Computed values

compound & space group & method & EFG V$_{zz}$ (Y) [×10²¹ V/m²] & EFG asymmetry parameter η at the Y site & EFG V$_{zz}$ (Nb) [×10²¹ V/m²] & EFG asymmetry parameter η at the Nb site & Nb quadrupolar coupling constant C$_{Q}$ (absolute value) [MHz] & highest Nb NQR frequency [MHz] \\
\hline
orthorhombic YNb$_{2}$N$_{4}$ & Cmcm, orthorhombic & DFT (r2SCAN) & 8.26 & 0.46 & -5.60 & 0.05 & 43.3 & 7.21 \\